First-principles data

PBEsol+SOC predicts that Cd4MnSe4Te (I-4) has a magnetic moment of 0.50 Bohr magnetons per atom.
DFT-HSE06 gives the tetragonal YbMn2Ge2(100) surface (I4/mmm, No. 139) (7.8 Å thick film) a magnetic moment of 1.40 Bohr magnetons per atom.
HISS predicts that tetragonal silver ferrite (I-42d, No. 122) has a magnetic moment of 0.00 Bohr magnetons per atom.
DFT-r2SCAN gives orthorhombic Fe2NiSn3 (Cmmm, No. 65) a magnetic moment of 0.80 Bohr magnetons per atom.
r2SCAN+rVV10 gives monoclinic Li2ScNpCl8 (P2/m, No. 10) a magnetic moment of 0.33 Bohr magnetons per atom.
DFT-r2SCAN gives Fe2Ni2Pd2Pt (C2/m) a magnetic moment of 1.28 Bohr magnetons per atom.
r2SCAN+rVV10 gives tetragonal magnesium germanium phosphide (I-42d, No. 122) a magnetic moment of 0.00 Bohr magnetons per atom.
PBEsol+SOC gives trigonal Nb2W3Co4 (P-3m1, No. 164) a magnetic moment of 0.80 Bohr magnetons per atom.
r2SCAN+U predicts that monoclinic YCrTiO6 (Cc, No. 9) has a magnetic moment of 0.11 Bohr magnetons per atom.
r2SCAN+U gives RbCdMoF6 (Imma) a magnetic moment of 0.00 Bohr magnetons per atom.
DFT-r2SCAN gives Cs3Ca2Cl7 (I4/mmm) a magnetic moment of 0.00 Bohr magnetons per atom.
DFT-HSE06 predicts that cubic NaMoAl2F6 (Fm-3m, No. 225) (keeping the NaMoTl2F6 lattice) has a magnetic moment of 0.30 Bohr magnetons per atom.
LAK predicts that rhombohedral CrNiF6 (R-3, No. 148) has a magnetic moment of 0.00 Bohr magnetons per atom.
DFT-r2SCAN gives the rhombohedral CoPd2Ni4(11-20) surface (R3m, No. 160) (5.1 Å thick film) a magnetic moment of 0.85 Bohr magnetons per atom.
r2SCAN+rVV10 gives hexagonal CaB2C6 (P6/mmm, No. 191) a magnetic moment of 0.00 Bohr magnetons per atom.
r2SCAN+rVV10 gives MgGa2Se4 (P-3m1) a magnetic moment of 0.00 Bohr magnetons per atom.
r2SCAN+rVV10 predicts that monoclinic Cs4Mg3Hg3Te8 (C2, No. 5) has a magnetic moment of 0.00 Bohr magnetons per atom.
DFT-r2SCAN gives monoclinic Mn7Ru6 (C2, No. 5) a magnetic moment of 0.00 Bohr magnetons per atom.
DFT-r2SCAN gives triclinic CuRu2(P2O7)2 (P-1, No. 2) a magnetic moment of 0.14 Bohr magnetons per atom.
DFT-PBEsol gives tetragonal Cr2Ni5Rh (I4/mmm, No. 139) a magnetic moment of 0.44 Bohr magnetons per atom.
DFT-r2SCAN gives hexagonal Ac5Si3 (P63/mcm, No. 193) (remark: the magnetic order is undecided) a magnetic moment of 0.08 Bohr magnetons per atom.
DFT-r2SCAN predicts that trigonal Ni6Pd8In (P-3, No. 147) (remark: the magnetic order is undecided) has a magnetic moment of 0.35 Bohr magnetons per atom.
DFT-HSE06 gives monoclinic Bi2(SeO3)2(SeO4) (C2/c, No. 15) a magnetic moment of 0.00 Bohr magnetons per atom.
r2SCAN+rVV10 predicts that monoclinic K2VSbS5 (P21/m, No. 11) has a magnetic moment of 0.00 Bohr magnetons per atom.
DFT-r2SCAN predicts that monoclinic BaBi3O4SeI (C2/m, No. 12) has a magnetic moment of 0.00 Bohr magnetons per atom.
DFT-r2SCAN predicts that orthorhombic CuPdO2 (Pmm2, No. 25) has a magnetic moment of 0.00 Bohr magnetons per atom.
DFT-r2SCAN gives Sr6GaRu2O12 (C2/m) a magnetic moment of 0.24 Bohr magnetons per atom.
DFT-r2SCAN gives orthorhombic Ni3Cu (Pmm2, No. 25) a magnetic moment of 0.47 Bohr magnetons per atom.
r2SCAN+D4 gives ZrTe3 (P21/m) a magnetic moment of 0.00 Bohr magnetons per atom.
DFT-r2SCAN predicts that orthorhombic Hf4Co3Cu (Pmm2, No. 25) has a magnetic moment of 0.00 Bohr magnetons per atom.
r2SCAN+rVV10 predicts that monoclinic Na2USb2S6 (C2/m, No. 12) has a magnetic moment of 0.00 Bohr magnetons per atom.
DFT-PBEsol gives hexagonal Ti2Mn3Al (P63/mmc, No. 194) a magnetic moment of 0.00 Bohr magnetons per atom.